r2SCAN predicts that Y₅As₃ (space group P6₃/mcm) has a paramagnetic Curie–Weiss temperature of 154 K.

r2SCAN+U gives LaYMo2O8 (space group I-4) a paramagnetic Curie–Weiss temperature of 6.7 K.

r2SCAN+U+rVV10 predicts that FrNiCl3 (space group P63/mmc) has a paramagnetic Curie–Weiss temperature of -14 K.